Calculated properties

r2SCAN+U predicts that rhombohedral Fe$_2$SiO$_4$ (No. 148) has a unit cell volume (hexagonal axes, 126 atoms) of 1652 Å³.
AM05 predicts that ErPt$_2$ Laves phase has a unit cell volume of 429.1 Å³ and a number of formula units Z of 8.
r2SCAN predicts that matlockite-type BaHCl has a unit cell volume (Z = 2) of 140.1 Å³.
r2SCAN gives ullmannite-type BiIrTe a unit cell volume of 283.3 Å³, a number of formula units Z of 4 and a volume per atom of 23.61 Å³.
HSE06 gives monoclinic KInS$_2$ (No. 15) a unit cell volume (Z = 16) of 1838 Å³ and a volume per atom of 28.72 Å³.
mBEEF gives tetragonal K$_2$SF$_4$Cl$_2$ (No. 87) a unit cell volume of 388.0 Å³ and a number of formula units Z of 2.
r2SCAN gives tetragonal TaNb$_3$Re$_3$Os$_2$ (No. 107) a unit cell volume of 288.4 Å³ and a number of atoms in the cell of 18.
r2SCAN gives rhombohedral Al$_2$C (No. 148) a unit cell volume (hexagonal axes, Z = 72) of 2780 Å³ and a volume per atom of 12.87 Å³.
SCAN predicts that tetragonal Mo$_2$B (No. 140) has a unit cell volume (Z = 4) of 145.3 Å³ and a volume per atom of 12.11 Å³.
PBE gives orthorhombic Sc$_2$CoZn$_4$Pb$_4$ (No. 25) a unit cell volume of 232.0 Å³ and a number of atoms in the cell of 11.
PET-OMat-S (machine-learned potential) predicts that V3Ni2 (I4/mmm) has a unit cell volume (Z = 2) of 121.9 Å³.
PET-OMAD-S (machine-learned potential) predicts that Sr4LiHgPd8Sb6 (I-42m) has a unit cell volume of 888.8 Å³ and a number of formula units Z of 2.
PBE gives AgBiCr2O8 (I-4) a unit cell volume of 311.2 Å³ and a number of atoms in the cell of 24.
PBEsol gives tetragonal BaLaIr$_2$Ge$_2$ (No. 99) a unit cell volume of 137.2 Å³ and a number of formula units Z of 1.
PET-OMat-S (machine-learned potential) predicts that monoclinic In$_2$GaAlN$_4$ (No. 8) has a unit cell volume of 217.2 Å³ and a number of formula units Z of 2.
r2SCAN+rVV10 predicts that Hg7Cd8IrSe8S8 (P1) has a unit cell volume (Z = 1) of 851.2 Å³ and a volume per atom of 26.60 Å³.
r2SCAN predicts that AuCu3-type LaPd$_3$ has a unit cell volume (4 atoms) of 74.16 Å³.
r2SCAN gives orthorhombic Y$_2$NiSnSe$_6$ (No. 62) a unit cell volume (40 atoms) of 943.6 Å³.
HSE06 predicts that orthorhombic ordered Ga$_{0.75}$Al$_{0.25}$N (No. 63) has a unit cell volume of 371.8 Å³ and a number of atoms in the cell of 32.
PBEsol gives ZrSn5N8 (F-43m) a unit cell volume (Z = 4) of 742.8 Å³.
r2SCAN gives cubic AuIn$_2$ (No. 225) a unit cell volume (12 atoms) of 283.1 Å³.
r2SCAN gives tetragonal Hf$_5$RhSb$_2$ (No. 140) a unit cell volume (Z = 4) of 665.1 Å³.
PET-OMat-S (machine-learned potential) predicts that monoclinic RuCo$_3$N (No. 5) has a unit cell volume (20 atoms) of 220.6 Å³ and a volume per atom of 11.03 Å³.
HSE06 gives Zr2CoNiSi2 (C2/m) a unit cell volume of 175.2 Å³ and a number of atoms in the cell of 12.